| Crystal | Space group | Method | Result |
|---|---|---|---|
| NdSBr | P21/c, no. 14 | r²SCAN+rVV10 | average phonon frequency of the Nd atoms 113 1/cm; average phonon frequency of the S atoms 238 1/cm; average phonon frequency of the Br atoms 98 1/cm |
| NaSmSe2 | R-3m, no. 166 | r²SCAN+rVV10 | average phonon frequency of the Na atoms 145 1/cm; average phonon frequency of the Sm atoms 107 1/cm; average phonon frequency of the Se atoms 133 1/cm |
| Li3NbO4 | I-43m | r2SCAN | average phonon frequency of the Li atoms 353 1/cm; average phonon frequency of the Nb atoms 257 1/cm; average phonon frequency of the O atoms 433 1/cm |
| AgHfSi2O7 | C2 | r2SCAN | average phonon frequency of the Ag atoms 116 1/cm; average phonon frequency of the Hf atoms 156 1/cm; average phonon frequency of the Si atoms 580 1/cm; average phonon frequency of the O atoms 489 1/cm |
| Rh3VS4 | P-43m | r2SCAN | average phonon frequency of the Rh atoms 137 1/cm; average phonon frequency of the V atoms 320 1/cm; average phonon frequency of the S atoms 294 1/cm |
| HfTaMoO6 | P-31c | r²SCAN+U | average phonon frequency of the Hf atoms 155 1/cm; average phonon frequency of the Ta atoms 178 1/cm; average phonon frequency of the Mo atoms 210 1/cm; average phonon frequency of the O atoms 460 1/cm |
| cubic perovskite LiEuH3 | - | r2SCAN | average phonon frequency of the Li atoms 416 1/cm; average phonon frequency of the Eu atoms 84 1/cm; average phonon frequency of the H atoms 827 1/cm |
| C4H14Cl4HgN2 | P21/c | r²SCAN+rVV10 | average phonon frequency of the N atoms 690 1/cm; average phonon frequency of the H atoms 1727 1/cm; average phonon frequency of the Hg atoms 70 1/cm; average phonon frequency of the C atoms 814 1/cm; average phonon frequency of the Cl atoms 134 1/cm |
| LaNi | Cmcm, no. 63 | r2SCAN | average phonon frequency of the La atoms 81 1/cm; average phonon frequency of the Ni atoms 97 1/cm |
| beta-Ti(H2PO4)(PO4) | - | r²SCAN+rVV10 | average phonon frequency of the Ti atoms 333 1/cm; average phonon frequency of the H atoms 1628 1/cm; average phonon frequency of the P atoms 640 1/cm; average phonon frequency of the O atoms 509 1/cm |
| Mg2B2O5 | P-1 | r2SCAN | average phonon frequency of the Mg atoms 327 1/cm; average phonon frequency of the B atoms 911 1/cm; average phonon frequency of the O atoms 530 1/cm |
| SrVHTeO6 | P21/c, no. 14 | r2SCAN | average phonon frequency of the Sr atoms 128 1/cm; average phonon frequency of the V atoms 420 1/cm; average phonon frequency of the H atoms 1618 1/cm; average phonon frequency of the Te atoms 170 1/cm; average phonon frequency of the O atoms 415 1/cm |
| YScSi2O7 | C2, no. 5 | r2SCAN | average phonon frequency of the Y atoms 188 1/cm; average phonon frequency of the Sc atoms 289 1/cm; average phonon frequency of the Si atoms 588 1/cm; average phonon frequency of the O atoms 495 1/cm |
| BaGaSnH | P3m1, no. 156 | r2SCAN | average phonon frequency of the Ba atoms 83 1/cm; average phonon frequency of the Ga atoms 148 1/cm; average phonon frequency of the Sn atoms 111 1/cm; average phonon frequency of the H atoms 929 1/cm |
| BaNiC2 | Amm2, no. 38 | r2SCAN | average phonon frequency of the Ba atoms 99 1/cm; average phonon frequency of the Ni atoms 196 1/cm; average phonon frequency of the C atoms 588 1/cm |
| V2O3 | C2/c, no. 15 | r²SCAN+U | average phonon frequency of the V atoms 287 1/cm; average phonon frequency of the O atoms 456 1/cm |
| Ba3Cr2MoO9 | P63/mmc | r²SCAN+U | average phonon frequency of the Ba atoms 110 1/cm; average phonon frequency of the Cr atoms 309 1/cm; average phonon frequency of the Mo atoms 277 1/cm; average phonon frequency of the O atoms 417 1/cm |
| Ag7ScF12 | R-3, no. 148 | r2SCAN | average phonon frequency ⟨ω⟩ 172 1/cm; Debye temperature θD from the average phonon frequency 330 K; maximum phonon gap 56 1/cm; ZPVE 32.0 meV atom⁻¹; cv at 298 K 0.449 J g⁻¹ K⁻¹ |
| Ir2TiAl | I4/mmm, no. 139 | r2SCAN | average phonon frequency of the Ir atoms 124 1/cm; average phonon frequency of the Ti atoms 253 1/cm; average phonon frequency of the Al atoms 298 1/cm |
| SrTe2F10 | C2/c, no. 15 | r²SCAN+rVV10 | average phonon frequency of the Sr atoms 110 1/cm; average phonon frequency of the Te atoms 193 1/cm; average phonon frequency of the F atoms 292 1/cm |
| Cs2RbAs | P63/mmc, no. 194 | r²SCAN+rVV10 | average phonon frequency of the Cs atoms 49 1/cm; average phonon frequency of the Rb atoms 63 1/cm; average phonon frequency of the As atoms 82 1/cm |
| Pd2B | Pnnm | r2SCAN | average phonon frequency of the Pd atoms 139 1/cm; average phonon frequency of the B atoms 508 1/cm |
| La2Si2O7 | P1, no. 1 | r2SCAN | average phonon frequency of the La atoms 136 1/cm; average phonon frequency of the Si atoms 579 1/cm; average phonon frequency of the O atoms 467 1/cm |
| Sr2Zn2O2TeSe | P3m1, no. 156 | r2SCAN | average phonon frequency of the Sr atoms 126 1/cm; average phonon frequency of the Zn atoms 154 1/cm; average phonon frequency of the O atoms 369 1/cm; average phonon frequency of the Te atoms 109 1/cm; average phonon frequency of the Se atoms 134 1/cm |